perovskite-type DyRh₃B
functional: r2SCAN
cell volume: 72.50 Å³
number of formula units Z: 1

BaPdO3 [C2/m]
functional: r2SCAN-L
cell volume (Z = 4): 299.8 Å³

AgTaF6 [Fm-3m]
functional: r2SCAN+rVV10
cell volume (Z = 4): 649.3 Å³
volume per atom: 20.29 Å³

YScN₂ [P4/mmm, #123]
functional: PET-MAD-S 1.6 (machine-learned potential)
cell volume: 52.58 Å³
number of atoms in the cell: 4

ordered Mg₀.₆Zn₀.₂Cd₀.₂O [P2/m, #10]
functional: PBE
cell volume (20 atoms): 210.8 Å³
volume per atom: 10.54 Å³

ilmenite-type LiNbO₃ [R3̄, #148]
functional: PBEsol+D3(BJ)-ATM
cell volume (hexagonal axes, Z = 6): 322.0 Å³

Zr2WSi6 [C222]
functional: r2SCAN
cell volume: 276.4 Å³
number of atoms in the cell: 18

InGa₂AlO₆ [P1, #1]
functional: HSE06
cell volume: 206.8 Å³
number of formula units Z: 2

VCu₃ [Pm3̄m, #221]
functional: optB88-vdW
cell volume: 51.16 Å³
number of atoms in the cell: 4

PtNbSe₄ [P2/m, #10]
functional: GFN1-xTB (tight binding)
cell volume (6 atoms): 109.4 Å³

Sc₃AgGa₂ [P4/mmm, #123]
functional: r2SCAN+D3(BJ)
cell volume (Z = 1): 112.3 Å³

BaAl₂ZrO₆ [C2/c, #15]
functional: r2SCAN
cell volume: 541.6 Å³
number of formula units Z: 4

Fr2TiTe3 [Cmcm]
functional: r2SCAN+rVV10
cell volume: 1036 Å³
number of formula units Z: 4

IrTaO₅ [P2/m, #10]
functional: r2SCAN+rVV10
cell volume (14 atoms): 164.1 Å³
volume per atom: 11.72 Å³

SnGe [F-43m]
functional: r2SCAN
cell volume (8 atoms): 230.0 Å³

In₄AlP₃Sb₂ [Imm2, #44]
functional: r2SCAN
cell volume: 561.9 Å³
number of formula units Z: 2
volume per atom: 28.10 Å³